DFT results

* Nb5Mo3 (Im-3m, #229), spin-orbit: if heavy: anisotropic Eliashberg theory in r²SCAN superconducting transition temperature from anisotropic Eliashberg theory in r2SCAN, including any correction for spin-orbit coupling 1.0 K